Simulation summary

1. cubic AgMgPd2 (#225): r²SCAN+D3(BJ) unit cell volume 248.0 Å³, number of atoms in the cell 16, volume per atom 15.50 Å³